At the r²SCAN level, Sc$_4$InGeN$_2$ (P-6m2, no. 187) shows a unscreened plasma energy of free electrons of 3.97 eV, a least unscreened plasma energy over polarisations of 1.16 eV, a lowest plasmon of 13.36 eV, a plasmonic quality −ε1/ε2 at 633 nm of 0.11 and a sunlight absorbed by an opaque piece of 45 %.
According to r²SCAN, LiBa2OsO6 (Fm-3m) has a unscreened plasma energy of free electrons of 1.14 eV, a lowest plasmon of 0.81 eV, a width of clear window above plasmon of 1.20 eV, a sunlight absorbed by an opaque piece of 75 %, a daylight through a 10 nm film of 66 % and a mean interband ε2 from 800 to 2500 nm of 0.21.
At the r²SCAN level, ZrRhGe (Pnma, no. 62) shows a unscreened plasma energy of free electrons of 3.04 eV, a least unscreened plasma energy over polarisations of 2.61 eV, a lowest plasmon of 19.59 eV, a sunlight absorbed by an opaque piece of 48 %, a daylight through a 10 nm film of 24 % and a width of hyperbolic range of 0.00 eV.
According to r²SCAN, Ca$_2$Au$_6$Zn$_3$ (R-3c, no. 167) has a unscreened plasma energy of free electrons of 4.59 eV, a least unscreened plasma energy over polarisations of 4.33 eV, a plasmonic quality −ε1/ε2 at 633 nm of 0.63, a sunlight absorbed by an opaque piece of 29 %, a daylight through a 10 nm film of 27 % and a width of hyperbolic range of 0.00 eV.
According to r²SCAN, La4InGa2 (R-3m) has a unscreened plasma energy of free electrons of 2.55 eV, a least unscreened plasma energy over polarisations of 2.44 eV, a lowest plasmon of 11.51 eV, a plasmonic quality −ε1/ε2 at 633 nm of 0.07, a sunlight absorbed by an opaque piece of 41 % and a daylight through a 10 nm film of 22 %.
At the r²SCAN level, Pd$_8$Te$_2$Se (C2/m, no. 12) shows a unscreened plasma energy of free electrons of 3.43 eV, a least unscreened plasma energy over polarisations of 2.64 eV, a lowest plasmon of 14.32 eV, a plasmonic quality −ε1/ε2 at 633 nm of 0.07, a sunlight absorbed by an opaque piece of 42 % and a daylight through a 10 nm film of 27 %.
At the r²SCAN level, LaAgAsO (P4/nmm, no. 129) shows a unscreened plasma energy of free electrons of 2.75 eV, a least unscreened plasma energy over polarisations of 1.68 eV, a lowest plasmon of 1.60 eV, a width of clear window above plasmon of 0.91 eV, a sunlight absorbed by an opaque piece of 60 % and a daylight through a 10 nm film of 81 %.
At the r²SCAN level, TiNbGaAl (Pmmm) shows a unscreened plasma energy of free electrons of 5.25 eV, a least unscreened plasma energy over polarisations of 5.03 eV, a lowest plasmon of 17.68 eV, a plasmonic quality −ε1/ε2 at 633 nm of 0.13, a sunlight absorbed by an opaque piece of 41 % and a daylight through a 10 nm film of 31 %.
At the r²SCAN level, SrMgAgGe$_2$ (I-4m2, no. 119) shows a unscreened plasma energy of free electrons of 4.29 eV, a least unscreened plasma energy over polarisations of 3.92 eV, a lowest plasmon of 13.18 eV, a sunlight absorbed by an opaque piece of 53 %, a daylight through a 10 nm film of 32 % and a width of hyperbolic range of 0.15 eV.
According to r²SCAN, Ca$_3$NiC$_4$ (C2/m, no. 12) has a unscreened plasma energy of free electrons of 2.96 eV, a least unscreened plasma energy over polarisations of 2.32 eV, a lowest plasmon of 4.07 eV, a width of clear window above plasmon of 0.00 eV, a sunlight absorbed by an opaque piece of 64 % and a daylight through a 10 nm film of 56 %.
At the r²SCAN level, PdPb2 (I4/mcm) shows a unscreened plasma energy of free electrons of 5.84 eV, a least unscreened plasma energy over polarisations of 5.58 eV, a lowest plasmon of 11.76 eV, a plasmonic quality −ε1/ε2 at 633 nm of 0.65, a sunlight absorbed by an opaque piece of 29 % and a daylight through a 10 nm film of 20 %.
At the r²SCAN level, beta-niobium subcarbide shows a unscreened plasma energy of free electrons of 3.20 eV, a least unscreened plasma energy over polarisations of 2.99 eV, a lowest plasmon of 21.80 eV, a sunlight absorbed by an opaque piece of 45 %, a daylight through a 10 nm film of 19 % and a width of hyperbolic range of 0.00 eV.